First-principles data

Ti5C2N (R-3m) by r2SCAN (remark: the magnetic order is undecided) => total spin moment 0.00 μB/formula unit
TlCrTe2 (P-3m1) by r2SCAN+rVV10 (remark: the magnetic order is undecided) => total spin moment 0.00 μB/formula unit